According to r2SCAN+U, Mg14NiCoO16 (space group P4/mmm) has a main component V_zz of the EFG tensor at Ni of 0.33 ×10²¹ V/m², a Ni-site field-gradient asymmetry parameter of 0.00, an absolute value of the nuclear quadrupole coupling constant of nickel of 1.28 MHz, a highest Ni NQR frequency of 0.638 MHz, a main component V_zz of the EFG tensor at Co of 10.8 ×10²¹ V/m² and a Co-site field-gradient asymmetry parameter of 0.11.
According to r2SCAN+rVV10, Ga₂AgSe₄ (space group P4̄2m, no. 111) has a main component V_zz of the EFG tensor at Ag of -4.16 ×10²¹ V/m², an Ag-site field-gradient asymmetry parameter of 0.00, a main component V_zz of the EFG tensor at Ga of 1.76 ×10²¹ V/m², a Ga-site field-gradient asymmetry parameter of 0.05, an absolute value of the nuclear quadrupole coupling constant of gallium of 7.26 MHz and a highest Ga NQR frequency of 3.63 MHz.
At the r2SCAN level, InNi₄Ca₂As₃ (space group P4̄m2, no. 115) shows a main component V_zz of the EFG tensor at Ca of -1.06 ×10²¹ V/m², a Ca-site field-gradient asymmetry parameter of 0.80, an absolute value of the nuclear quadrupole coupling constant of calcium of 1.05 MHz, a highest Ca NQR frequency of 0.210 MHz, a main component V_zz of the EFG tensor at In of -14.8 ×10²¹ V/m² and an In-site field-gradient asymmetry parameter of 0.00.
At the r2SCAN level, PdCu₂Si (space group Cmcm, no. 63) shows a main component V_zz of the EFG tensor at Cu of 1.55 ×10²¹ V/m², a Cu-site field-gradient asymmetry parameter of 0.69, an absolute value of the nuclear quadrupole coupling constant of copper of 8.23 MHz, a highest Cu NQR frequency of 4.43 MHz, a main component V_zz of the EFG tensor at Pd of -3.65 ×10²¹ V/m² and a Pd-site field-gradient asymmetry parameter of 0.86.
At the r2SCAN level, Ca₆N₂Se₃ (space group R3̄c, no. 167) shows a main component V_zz of the EFG tensor at Ca of 4.60 ×10²¹ V/m², a Ca-site field-gradient asymmetry parameter of 0.58, an absolute value of the nuclear quadrupole coupling constant of calcium of 4.54 MHz, a highest Ca NQR frequency of 0.939 MHz, a main component V_zz of the EFG tensor at Se of -2.58 ×10²¹ V/m² and a Se-site field-gradient asymmetry parameter of 0.64.
According to r2SCAN, Co₁₂BaB₆ (space group R3̄m, no. 166) has a main component V_zz of the EFG tensor at Ba of 7.26 ×10²¹ V/m², a Ba-site field-gradient asymmetry parameter of 0.00, an absolute value of the nuclear quadrupole coupling constant of barium of 41.4 MHz, a highest Ba NQR frequency of 20.7 MHz, a main component V_zz of the EFG tensor at B of 0.67 ×10²¹ V/m² and a B-site field-gradient asymmetry parameter of 0.44.
At the r2SCAN level, Sr2Pd3Sn4 (space group Fmmm) shows a main component V_zz of the EFG tensor at Sr of 3.94 ×10²¹ V/m², a Sr-site field-gradient asymmetry parameter of 0.61, an absolute value of the nuclear quadrupole coupling constant of strontium of 29.1 MHz, a highest Sr NQR frequency of 4.70 MHz, a main component V_zz of the EFG tensor at Sn of -15.8 ×10²¹ V/m² and a Sn-site field-gradient asymmetry parameter of 0.22.
At the r2SCAN level, MgRh₃S₆O₂₄ (space group R3, no. 146) shows a main component V_zz of the EFG tensor at Mg of -0.46 ×10²¹ V/m², a Mg-site field-gradient asymmetry parameter of 0.00, an absolute value of the nuclear quadrupole coupling constant of magnesium of 2.20 MHz and a highest Mg NQR frequency of 0.660 MHz.
At the r2SCAN level, Ga₂RuSc₂ (space group C2/m, no. 12) shows a main component V_zz of the EFG tensor at Ru of -8.72 ×10²¹ V/m², a Ru-site field-gradient asymmetry parameter of 0.61, an absolute value of the nuclear quadrupole coupling constant of ruthenium of 97.0 MHz and a highest Ru NQR frequency of 27.4 MHz.
According to r2SCAN+rVV10, TcRb₂I₂Cl₄ (space group I4/mmm, no. 139) has a main component V_zz of the EFG tensor at Cl of 13.9 ×10²¹ V/m², a Cl-site field-gradient asymmetry parameter of 0.04, an absolute value of the nuclear quadrupole coupling constant of chlorine of 27.4 MHz and a highest Cl NQR frequency of 13.7 MHz.
According to r2SCAN, Al₃ZnTi₅ (space group P6₃/mcm, no. 193) has a main component V_zz of the EFG tensor at Zn of -0.83 ×10²¹ V/m², a Zn-site field-gradient asymmetry parameter of 0.00, an absolute value of the nuclear quadrupole coupling constant of zinc of 2.44 MHz, a highest Zn NQR frequency of 0.733 MHz, a main component V_zz of the EFG tensor at Al of -1.80 ×10²¹ V/m² and an Al-site field-gradient asymmetry parameter of 0.32.
According to r2SCAN+rVV10, SnY₂Te (space group I4₁/amd, no. 141) has a main component V_zz of the EFG tensor at Y of -4.36 ×10²¹ V/m², an Y-site field-gradient asymmetry parameter of 0.85, a main component V_zz of the EFG tensor at Sn of -2.58 ×10²¹ V/m², a Sn-site field-gradient asymmetry parameter of 0.00, a main component V_zz of the EFG tensor at Te of 3.57 ×10²¹ V/m² and a Te-site field-gradient asymmetry parameter of 0.00.
At the r2SCAN level, Mn₆LaGe₆ (space group Immm, no. 71) shows a main component V_zz of the EFG tensor at La of -0.92 ×10²¹ V/m², a La-site field-gradient asymmetry parameter of 0.64, an absolute value of the nuclear quadrupole coupling constant of lanthanum of 4.56 MHz and a highest La NQR frequency of 0.936 MHz.
According to r2SCAN, LiPbClF2 (space group Cmcm) has a main component V_zz of the EFG tensor at Cl of -1.16 ×10²¹ V/m², a Cl-site field-gradient asymmetry parameter of 0.35, an absolute value of the nuclear quadrupole coupling constant of chlorine of 2.30 MHz, a highest Cl NQR frequency of 1.17 MHz, a main component V_zz of the EFG tensor at F of -3.12 ×10²¹ V/m² and a F-site field-gradient asymmetry parameter of 0.71.
At the r2SCAN level, Nb₂SrKO₆F (space group Immm, no. 71) shows a main component V_zz of the EFG tensor at K of -2.32 ×10²¹ V/m², a K-site field-gradient asymmetry parameter of 0.10, an absolute value of the nuclear quadrupole coupling constant of potassium of 3.38 MHz, a highest K NQR frequency of 1.69 MHz, a main component V_zz of the EFG tensor at Nb of 6.10 ×10²¹ V/m² and a Nb-site field-gradient asymmetry parameter of 0.21.
According to r2SCAN+U, KCu2InF8 (space group I422) has a main component V_zz of the EFG tensor at K of 2.92 ×10²¹ V/m², a K-site field-gradient asymmetry parameter of 0.00, an absolute value of the nuclear quadrupole coupling constant of potassium of 4.26 MHz, a highest K NQR frequency of 2.13 MHz, a main component V_zz of the EFG tensor at Cu of -17.0 ×10²¹ V/m² and a Cu-site field-gradient asymmetry parameter of 0.07.